At the HSE06 level, Mg(H2SO4)2(HSO4)2 (P21/c) shows a calculated direct gap E<sub>g</sub>^dir of 8.30 eV and a calculated band gap with SOC of 8.30 eV. According to HSE06, Be<sub>3</sub>Cs<sub>2</sub>Se<sub>4</sub> (Ibam, #72) has a calculated direct gap E<sub>g</sub>^dir of 3.63 eV and a calculated band gap with SOC of 3.44 eV. According to HSE06, Co<sub>3</sub>RbO<sub>6</sub> (C2/m, #12) has a calculated direct gap E<sub>g</sub>^dir of 2.84 eV, a volumetric mass density of 4.37 g/cm^3 and an E<sub>compound</sub> − E<sub>competing</sub> phases of 42 meV atom⁻¹. At the HSE06 level, SrLaFeTiO6 (F-43m) shows a calculated direct gap E<sub>g</sub>^dir of 3.46 eV. At the HSE06 level, YbEr<sub>2</sub>Se<sub>4</sub> (Pnma, #62) (remark: 4f levels left out) shows a calculated direct gap E<sub>g</sub>^dir of 1.02 eV. At the HSE06 level, MgEuCsS<sub>3</sub> (Cmcm, #63) shows a calculated direct gap E<sub>g</sub>^dir of 1.55 eV. According to HSE06, Na2Ni3F8 (C2/m) has a calculated direct gap E<sub>g</sub>^dir of 6.19 eV. According to HSE06, SnMgRb<sub>2</sub>Cl<sub>6</sub> (Fm-3m, #225) has a calculated direct gap E<sub>g</sub>^dir of 4.22 eV, a calculated band gap with SOC of 3.82 eV and a calculated direct gap E<sub>g</sub>,dir with spin-orbit coupling included of 4.18 eV. At the HSE06 level, orthorhombic LiGaP4O12 (Pbcn) shows a calculated direct gap E<sub>g</sub>^dir of 7.46 eV. According to LC-ωPBE, Ta<sub>2</sub>K<sub>3</sub>AsS<sub>11</sub> (Cc, #9) (geometry optimized with r2SCAN) has a calculated direct gap E<sub>g</sub>^dir of 7.78 eV. As measured, it has an optical gap of 2.21 eV (powder, electronic absorption spectroscopy). According to HSE06, CsSbH<sub>2</sub>Br<sub>8</sub> (P-1, #2) has a calculated direct gap E<sub>g</sub>^dir of 2.00 eV, a calculated band gap with SOC of 1.97 eV and a calculated direct gap E<sub>g</sub>,dir with spin-orbit coupling included of 1.97 eV. At the HSE06 level, TiCs<sub>3</sub>Cl<sub>7</sub> (P4/mbm, #127) shows a calculated direct gap E<sub>g</sub>^dir of 3.07 eV and a calculated band gap with SOC of 3.03 eV.